Calculated properties

Q: What does PET-OMat-S (machine-learned potential) give for triclinic InSbS3Se [P1]?
A: The conventional cell volume is 190.6 Å³ and the number of formula units Z is 1.

Q: What does DFT-PBEsol give for Pb3Nb2O8 [R-3m]?
A: The volume of the unit cell (hexagonal axes, Z = 3) is 620.6 Å³.

Q: What does DFT-PBE give for trigonal TiSiC2 [P3m1]?
A: The cell volume is 47.77 Å³ and the number of formula units Z is 1.

Q: What does DFT-HSE06 give for Ta3Pt [Pm-3n]?
A: The unit cell volume is 137.0 Å³ and the number of formula units Z is 2.

Q: What does r²SCAN+rVV10 give for RuPdSi [P4/nmm]?
A: The unit cell volume is 87.54 Å³ and the number of formula units Z is 2.

Q: What does r²SCAN+rVV10 give for BiCdO2I [P21/m]?
A: The unit cell volume (10 atoms) is 218.5 Å³ and the volume per atom is 21.85 Å³.

Q: What does OFR2 give for ZrTiN2 [P-6m2]?
A: The cell volume (4 atoms) is 42.77 Å³ and the volume per atom is 10.69 Å³.

Task: estimate the DFT-PBE result for LiGaS2 [P3m1].
Answer: conventional cell volume (4 atoms) 83.39 Å³

Q: What does DFT-HSE06 give for orthorhombic Cu2Ta [Fmmm]?
A: The unit cell volume is 168.3 Å³ and the number of atoms in the cell is 12.

Task: estimate the PET-OMat-S (machine-learned potential) result for tetragonal MnCaSb2 [P4/nmm].
Answer: volume of the unit cell 200.6 Å³ and number of atoms in the cell 8

Q: What does DFT-r2SCAN give for rhombohedral Be2PbRb2F8 [R-3m]?
A: The unit-cell volume (hexagonal axes) is 560.0 Å³ and the number of atoms in the cell is 39.

Q: What does r²SCAN+U+rVV10 give for monoclinic V3In2Cl8 [C2/m]?
A: The cell volume V (26 atoms) is 689.5 Å³ and the volume per atom is 26.52 Å³.